First-principles data

compound & symmetry & method & theoretical least direct gap [eV] & density [g/cm³] & energy above competing phases [meV/atom] \\
\hline
LiGaSn2P4 & I-4 & HSE06 & 1.70 & 3.98 & 25 \\